Calculated properties

We ran PET-OMat-S (machine-learned potential) on tungsten iron arsenide (W2Fe3As) (P63/mmc, hexagonal) and found that its volume of the conventional unit cell is 151.3 Å³ and its number of formula units Z is 2.
When magnesium orthosilicate (Fddd, orthorhombic) is calculated with rigid-ion Morse (force field), the unit cell volume is 610.7 Å³ and the number of atoms in the cell is 56.
When intermetallic CaThRh4 (F-43m, cubic) is calculated with r²SCAN, the unit-cell volume is 431.8 Å³ and the number of atoms in the cell is 24.
When tetranickel nitride (P-43m, cubic) is calculated with GGA-PBE, the conventional cell volume (Z = 1) is 53.99 Å³.
We ran GGA-PBEsol on Cu1 S1 Te1 Zn1 (R3m, rhombohedral) and found that its volume of the conventional unit cell (hexagonal axes) is 258.5 Å³ and its number of formula units Z is 3.
When lanthanum scandium oxide (LaSc2O4) (Cmcm, orthorhombic) is calculated with r²SCAN, the unit cell volume (Z = 4) is 356.4 Å³.
When NbPdS2 (R-3m) is calculated with r²SCAN, the unit cell volume (hexagonal axes) is 215.9 Å³, the number of formula units Z is 3 and the volume per atom is 17.99 Å³.
When tantalum boride (Ta5B6) (Cmmm, orthorhombic) is calculated with r2SCAN+rVV10, the volume of the unit cell is 232.8 Å³ and the number of atoms in the cell is 22.
We ran GGA-PBE on lead tin selenide (Pb2SnSe3) (Immm, orthorhombic) and found that its unit cell volume is 350.1 Å³ and its number of atoms in the cell is 12.
We ran r2SCAN+rVV10 on Al3MoRu2 (P4/mmm) and found that its cell volume V (Z = 1) is 82.92 Å³.
We ran GGA-PBEsol on Ge3 Pb1 Se3 Te1 (Cm, monoclinic) and found that its conventional cell volume is 391.4 Å³ and its number of formula units Z is 2.
We ran LAK on scandium monoselenide (P-6m2, hexagonal) and found that its unit-cell volume is 42.75 Å³ and its number of formula units Z is 1.